Calculated properties

Compound  Space group  System  Method  Result
orthorhombic Co3Ni3Pt2  Pmmm, orthorhombic  -  DFT-HSE06  density of states within about 0.2 eV of the Fermi energy 0.331 states/eV per atom; spin polarization P close to the Fermi level -42.69 %; largest local magnetic moment (spin contribution) 2.325 μ_B
tetragonal CaCuZnGe2  I-4m2, tetragonal  -  DFT-r2SCAN  elastic constant C11 150 GPa; elastic constant C12 32.8 GPa; elastic constant C13 44.1 GPa; elastic constant C33 160 GPa; elastic constant C44 48.8 GPa; elastic constant C66 30.1 GPa
BeCuGaTe3  Cc  -  DD-r2SCANH  computed lowest direct bandgap 1.790 eV
KLiThSe3  Cmcm  at 300 K  r2SCAN+rVV10  cubic anharmonic force as a percentage of the harmonic force at classical thermal displacements 22; percent 4-phonon contribution to τ⁻¹ of heat-carrying phonons 16; wave-like tunneling share of κ_L in percent 6